DFT results

HSE06 gives Hf2ZrInC (space group P4/mmm) a minimum optical phonon frequency ω_min at the Γ point (imaginary modes negative) of 121.8 1/cm.
PBEsol gives Zr2VMo (space group Fm-3m) (remark: not the ground state) a minimum optical phonon frequency ω_min at the Γ point (imaginary modes negative) of 124.0 1/cm.
vdW-DF3-opt1 predicts that Cs3Au2I (space group Immm) (on the lattice of Cs3Au2Br) has a minimum optical phonon frequency ω_min at the Γ point (imaginary modes negative) of 18.92 1/cm.
r2SCAN predicts that Cs2RbRhF6 (space group R-3) (+0.75% shear deformation between [11-20] and [0001]) (remark: doubtful: this method may have relaxed the cell to another structure than the given one) has a minimum optical phonon frequency ω_min at the Γ point (imaginary modes negative) of 27.99 1/cm and a direction-averaged optical dielectric constant of 2.410.